Formula & Theory & Cell volume [Å³] & Number of formula units Z \\
\hline
B1 MgSe & PET-OMAD-S (machine-learned potential) & 161.6 & 4 \\